With DFT-r2SCAN, we obtain for Hf5Bi (Cmmm) a Hf-5d N(E<sub>F</sub>) per eV per Hf atom of 1.17, a Bi-6s N(E<sub>F</sub>) per eV per Bi atom of 0.043 and a Bi-6p N(E<sub>F</sub>) per eV per Bi atom of 0.13.

Calculations on cubic MgIrPtZn (F-43m) with DFT-r2SCAN yield an Ir-5d N(E<sub>F</sub>) per eV per Ir atom of 0.48, a Pt-5d N(E<sub>F</sub>) per eV per Pt atom of 0.20 and a Zn-3d N(E<sub>F</sub>) per eV per Zn atom of 0.012.

With r²SCAN+rVV10, we obtain for TaNb2Se2S4 (P3m1) a Ta-5d N(E<sub>F</sub>) per eV per Ta atom of 0.75, a Nb-4d N(E<sub>F</sub>) per eV per Nb atom of 1.14, a Se-4p N(E<sub>F</sub>) per eV per Se atom of 0.13 and a S-3p N(E<sub>F</sub>) per eV per S atom of 0.13.

With DFT-r2SCAN, we obtain for rhombohedral CaY<sub>3</sub>Au<sub>4</sub> (R-3m) a Ca-3d N(E<sub>F</sub>) per eV per Ca atom of 0.36, an Y-4d N(E<sub>F</sub>) per eV per Y atom of 0.69 and an Au-5d N(E<sub>F</sub>) per eV per Au atom of 0.074.

With DFT-r2SCAN, we obtain for cubic Pr<sub>6</sub>Pd<sub>13</sub>Cd<sub>4</sub> (Im-3m) a Pr-5d N(E<sub>F</sub>) per eV per Pr atom of 0.55, a Pd-4d N(E<sub>F</sub>) per eV per Pd atom of 0.089 and a Cd-4d N(E<sub>F</sub>) per eV per Cd atom of 0.006.

Calculations on tetragonal Ca<sub>2</sub>InGa (P4/mmm) with DFT-r2SCAN yield a Ca-3d N(E<sub>F</sub>) per eV per Ca atom of 0.32, an In-5s N(E<sub>F</sub>) per eV per In atom of 0.044, an In-5p N(E<sub>F</sub>) per eV per In atom of 0.47, a Ga-4s N(E<sub>F</sub>) per eV per Ga atom of 0.043 and a Ga-4p N(E<sub>F</sub>) per eV per Ga atom of 0.55.

Calculations on monoclinic AuSc<sub>4</sub>Se<sub>2</sub>S (P2/m) with DFT-r2SCAN yield an Au-5d N(E<sub>F</sub>) per eV per Au atom of 0.068, a Sc-3d N(E<sub>F</sub>) per eV per Sc atom of 0.92, a Se-4p N(E<sub>F</sub>) per eV per Se atom of 0.089 and a S-3p N(E<sub>F</sub>) per eV per S atom of 0.042.

With DFT-r2SCAN, we obtain for tetragonal SrPdAuGa<sub>2</sub> (P4/nmm) a Sr-4d N(E<sub>F</sub>) per eV per Sr atom of 0.37, a Pd-4d N(E<sub>F</sub>) per eV per Pd atom of 0.22, an Au-5d N(E<sub>F</sub>) per eV per Au atom of 0.091, a Ga-4s N(E<sub>F</sub>) per eV per Ga atom of 0.053 and a Ga-4p N(E<sub>F</sub>) per eV per Ga atom of 0.48.

With r²SCAN+rVV10, we obtain for orthorhombic Ba<sub>2</sub>TeBr<sub>2</sub>F (Ibam) a Ba-5d N(E<sub>F</sub>) per eV per Ba atom of 0.048, a Te-5s N(E<sub>F</sub>) per eV per Te atom of 0.014, a Te-5p N(E<sub>F</sub>) per eV per Te atom of 0.89, a Br-4p N(E<sub>F</sub>) per eV per Br atom of 0.004 and a F-2p N(E<sub>F</sub>) per eV per F atom of 0.003.

Calculations on tetragonal Hf<sub>2</sub>MoGa<sub>5</sub> (I4/mmm) with DFT-r2SCAN yield a Hf-5d N(E<sub>F</sub>) per eV per Hf atom of 0.53, a Mo-4d N(E<sub>F</sub>) per eV per Mo atom of 1.26, a Ga-4s N(E<sub>F</sub>) per eV per Ga atom of 0.061 and a Ga-4p N(E<sub>F</sub>) per eV per Ga atom of 0.18.

With r²SCAN+U+rVV10, we obtain for orthorhombic Ag<sub>3</sub>CrCl<sub>8</sub> (C222) an Ag-4d N(E<sub>F</sub>) per eV per Ag atom of 0.83, a Cr-3d N(E<sub>F</sub>) per eV per Cr atom of 0.12 and a Cl-3p N(E<sub>F</sub>) per eV per Cl atom of 0.48.

With DFT-r2SCAN, we obtain for BaPt5Sn3 (Cmcm) a Ba-5d N(E<sub>F</sub>) per eV per Ba atom of 0.34, a Pt-5d N(E<sub>F</sub>) per eV per Pt atom of 0.26, a Sn-5s N(E<sub>F</sub>) per eV per Sn atom of 0.066 and a Sn-5p N(E<sub>F</sub>) per eV per Sn atom of 0.37.

Calculations on hexagonal Ru<sub>6</sub>ZnP<sub>4</sub> (P-6m2) with DFT-r2SCAN yield a Ru-4d N(E<sub>F</sub>) per eV per Ru atom of 0.61, a Zn-3d N(E<sub>F</sub>) per eV per Zn atom of 0.007 and a P-3p N(E<sub>F</sub>) per eV per P atom of 0.12.

With DFT-r2SCAN, we obtain for Ag3Al5 (C2/m) an Ag-4d N(E<sub>F</sub>) per eV per Ag atom of 0.067 and an Al-3p N(E<sub>F</sub>) per eV per Al atom of 0.25.

With DFT-r2SCAN, we obtain for monoclinic Ca<sub>3</sub>Mg<sub>7</sub>Ir<sub>4</sub> (C2/m) a Ca-3d N(E<sub>F</sub>) per eV per Ca atom of 0.18 and an Ir-5d N(E<sub>F</sub>) per eV per Ir atom of 0.28.

Calculations on orthorhombic Sc<sub>2</sub>Zr (Cmcm) with DFT-r2SCAN yield a Sc-3d N(E<sub>F</sub>) per eV per Sc atom of 0.99 and a Zr-4d N(E<sub>F</sub>) per eV per Zr atom of 1.22.